Task: estimate the DFT-PBE result for rhombohedral MgZnSSe (No. 160).
Answer: conventional cell volume (hexagonal axes, 12 atoms) 280.6 Å³

Q: What does PET-OMAD-S+D3(BJ) (machine-learned potential) give for TlGaSeTe (P3m1)?
A: The conventional cell volume (8 atoms) is 223.1 Å³ and the volume per atom is 27.89 Å³.

Q: What does DFT-r2SCAN give for Pt2Hg3 (R-3c)?
A: The conventional cell volume (hexagonal axes) is 600.0 Å³, the number of atoms in the cell is 30 and the volume per atom is 20.00 Å³.

Task: estimate the DFT (LDA) result for monoclinic TiCo2Al5 (No. 10).
Answer: conventional cell volume 106.5 Å³ and number of formula units Z 1